Calculated properties

1T-chromium ditelluride (space group P-3m1, no. 164); r2SCAN+rVV10; density ρ: 6.54 g/cm^3; cohesive energy E_c: 3.28 eV atom⁻¹; DOS at the Fermi level: 0.43 per eV per atom
(100) LiHf3N4 surface (space group I4/mmm, no. 139); r²SCAN; surface energy: 1.38 J m⁻²
TiNbI6 (space group C2/m, no. 12); r2SCAN+U+rVV10; electron effective mass m*: 2.30 m_0
TaVC2 (space group R-3m, no. 166); r2SCAN with spin–orbit coupling; Ta orbital magnetic moment (spin quantization axis along a): -0.003 μB; V orbital magnetic moment (spin quantization axis along a): 0.002 μB; orbital magnetic moment of tantalum with spins along [0.50 1 0.14]: 0.000 μB; orbital magnetic moment of vanadium with spins along [0.50 1 0.14]: -0.002 μB
MgAtBr (space group C2/m); r2SCAN+rVV10; electron mass in a direction 5° away from the perpendicular to the b–c plane: 0.25 m_0; conduction-band effective mass normal to that direction: 0.22 m_0
Sn6As2TeS3 (space group C2/m); r2SCAN+rVV10; computed band gap with SOC: 0.00 eV
Sr6YCr(BO3)6 (space group R-3), neutral O vacancy, site 18f at 0.04 0.16 0.39, O-rich; r2SCAN+U; formation enthalpy: 6.29 eV
4H-gallium nitride (space group P63mc, no. 186); DD-r2SCANH with spin-orbit coupling; computed energy band gap: 3.53 eV; vs observed: GaN (2H, P63mc): band gap = 3.39 eV (direct)
Pm-3m LaB6(111) on Fm-3m Cu(111); r2SCAN+rVV10; interface separation energy: 2.18 J m⁻²; minimum distance across the interface d_min: 2.05 Å; contact potential difference (CPD): -1.01 eV
YIn (space group Cmcm, no. 63); r²SCAN; 4d-projected electron count per Y site in the occupied bands: 1.9; band center ε_4d − E_F of occupied Y states: -1.49 eV; 5s-projected electron count per In site in the occupied bands: 1.1; band center ε_5s − E_F of occupied In states: -5.64 eV; 5p-projected electron count per In site in the occupied bands: 2.5; band center ε_5p − E_F of occupied In states: -1.80 eV
Sr2YBiO6 (space group Fm-3m, no. 225); r²SCAN; highest nuclear quadrupole resonance frequency of oxygen: 1.14 MHz
InWO3 (space group Pmc21, no. 26); r²SCAN; density ρ: 7.14 g/cm^3; signed distance to the hull of all other phases (positive above): 47 meV atom⁻¹; cohesive energy E_c: 5.62 eV atom⁻¹; DOS at the Fermi level: 0.22 per eV per atom